Simulation summary

CaPm30PtN30 (space group R-3) / r2SCAN (remark: 4f moments left out) / total spin moment per formula unit 0.00 μB
Rh8Ni6SnGe (space group Cmmm) / BEEF-vdW (remark: doubtful; another spin order may be lower) / net moment 3.42 μB/formula unit
K3Ce2PaS6 (space group C2/m) / r²SCAN+rVV10 / net magnetic moment 3.98 μB per formula unit
SrCaRu2O6 (space group I-42m) / WC (remark: another spin order may be lower) / total magnetic moment 3.61 μB per formula unit
L12 VPd3 / r²SCAN+rVV10 (remark: other calculations of this phase find no net moment) / total spin moment 1.41 μB per formula unit
MgZrSnO4 (space group Pnma) / r²SCAN+rVV10 / total magnetization 0.00 μB per formula unit
GdRh (space group Pm-3m) / rVV10 / total magnetic moment per formula unit 6.99 μB
Cs3CoI5 (space group Pnma) / r²SCAN+U+rVV10 / total magnetic moment per formula unit 0.00 μB
ZrVS2Se2 (space group P2/m) / rev-vdW-DF2 (remark: another spin order may be lower) / magnetic moment 1.04 μB/formula unit
Bi2S5 (space group I4) / r²SCAN+rVV10 / total spin moment per formula unit 0.00 μB
Ba2CoZnO2Se2 (space group P3m1) / PBEsol (remark: not the ground state) / total spin moment per formula unit 2.99 μB
ScNiSn (space group P-62m) / r2SCAN / total spin moment 0.00 μB/formula unit
Fe3CuSb4Te4 (space group Pm) / PBEsol (remark: not the ground state) / total magnetization 6.99 μB per formula unit
Mg3Sn2P4Te (space group P1) / r²SCANh / total magnetic moment 0.00 μB/formula unit
Fe2Ni6N (space group Fm-3m) / PBEsol (remark: the magnetic order is undecided) / total spin moment 9.19 μB per formula unit
Sc2MnZrO6 (space group R3) / r²SCANh (remark: another spin order may be lower) / total spin moment per formula unit 5.0 μB